* rubidium protactinium fluoride (RbPaF6) in Cmme: r2SCAN+D3(BJ) unit cell volume (Z = 4) 611.1 Å³
* Ti-Ta-Mo-Al compound Ti2TaMoAl12 in P4/mmm: DFT (r2SCAN) unit cell volume 246.0 Å³, number of formula units Z 1
* manganese osmium silicide (Mn2OsSi) in Pmmm: OFR2 (remark: doubtful) unit cell volume (Z = 1) 48.23 Å³
* lutetium zirconium oxide (Lu2Zr3O9) in P1: DFT (r2SCAN) unit cell volume 343.8 Å³, number of formula units Z 2
* ScAg in Cmcm: DFT (r2SCAN) unit cell volume 163.0 Å³, number of atoms in the cell 8
* GaInSbN3 in I4mm: DFT-PBE unit cell volume 163.3 Å³, number of atoms in the cell 12
* Au2HgGeS3Se in Cm: hybrid DFT (HSE06) (remark: doubtful: it relaxed to a cell whose proportions differ from the given one's by over 8%) unit cell volume 407.4 Å³, number of formula units Z 2
* magnesium lanthanum tantalum oxide (Mg2LaTaO6) in C2/m: DFT-PBEsol unit cell volume 267.2 Å³, number of formula units Z 2, volume per atom 13.36 Å³
* lithium manganese niobium oxide (LiMnNbO4) in Imma: DFT (LDA) (remark: not the ground state) unit cell volume (Z = 4) 301.3 Å³, volume per atom 10.76 Å³
* alpha-iron tetraphosphide: r2SCANh unit cell volume (Z = 6) 429.0 Å³
* VSrNO2 in Ima2: DFT (r2SCAN) unit cell volume (Z = 4) 235.5 Å³
* calcium hafnium oxide (Ca2Hf3O8) in C2/m: PBE0 unit cell volume 367.9 Å³, number of formula units Z 2